DFT results

We ran PBEsol on Mn₃Ir₄Ga (space group Pmmm) (-2.4% biaxial strain in the (001) plane) (remark: doubtful) and found that its magnetization M is 0.4 μ_B/atom. When Y4AgZn (space group P4/mmm) is calculated with MACE-MPA-0 (machine-learned potential), the bulk elastic modulus is 49 GPa. When Zn₃In (space group R3̄m) is calculated with HSE06, the DOS within ~0.2 eV of E_F is 0.262 states/eV per atom and the Fermi velocity averaged over the Fermi surface is 12.58 10⁵ m/s. When the NiAl(110)/Re-terminated ReB₂(0001) interface is calculated with r2SCAN+rVV10, the interfacial cleavage energy is 4.35 J/m², the W_adh (upper limit 2 × metal surface energy) is 4.00 J/m², the equilibrium contact angle is 0 ° and the equilibrium interfacial distance d_0 is 2.18 Å. We ran r2SCAN+rVV10 with HSE06 band edges on a film of cubic ScPdSb(110) on tetragonal CuInS₂(110) and found that its valence band step from CuInS₂ to ScPdSb is 1.20 eV and its conduction band step from CuInS₂ to ScPdSb is 0.408 eV. When PrSc₃(BO₃)₄ (space group C2/c) is calculated with r2SCAN, the C46 is 11.8 GPa. We ran r2SCAN+rVV10 on double perovskite Sr₂YSbO₆ and found that its G-modulus is 79 GPa and its modulus of elasticity in tension is 201 GPa. We ran r2SCAN+rVV10 with HSE06 band edges on I4/mcm BaTe2(101) on Fm-3m Cs2SnCl6(100) and found that its valence band step from Cs₂SnCl₆ to BaTe₂ is 3.62 eV and its conduction band step from Cs₂SnCl₆ to BaTe₂ is 0.78 eV. We ran r2SCAN on La₄NS₃Cl₃ (space group P6₃mc) and found that its maximum Pockels coefficient r_max is 4.26 pm/V, its maximum electro-optic figure of merit n³r is 53.5 pm/V and its largest electro-optic n³r normalised to the permittivity along the field is 2.85 pm/V. We ran r2SCAN on AgScSe₂ (space group P3̄m1) and found that its energy above the ground-state hull is 0.0 meV per atom, its cohesive energy of the solid is 4.27 eV atom⁻¹ and its ρ is 5.92 g/cm3. In the lab, AgScSe2 (orthorhombic, AgErSe2 type, P212121) shows a density of 5.33 g/cm³ (X-ray density). We ran r2SCAN on Ca₂RhIrZn (space group Imm2) and found that its Ca 3d contribution to N(E_F) in states per eV per Ca atom is 0.16, its Rh 4d contribution to N(E_F) in states per eV per Rh atom is 0.71, its Ir 5d contribution to N(E_F) in states per eV per Ir atom is 0.68 and its Zn 3d contribution to N(E_F) in states per eV per Zn atom is 0.018. When MgMn₄Ta₄Nb₄O₂₄ (space group P1) is calculated with r2SCAN+U shifted to the HSE06 gap, the calculated blueshift of the absorption onset from the bandgap is 0.14 eV, the lowest photon energy with direct absorption coefficient α_dir ≥ 10 μm⁻¹ is 3.56 eV, the direct absorption coefficient at 589 nm is 2.0 per μm and the η_max of an ideal 0.5 μm thick solar cell (direct transitions only) is 24.1 %.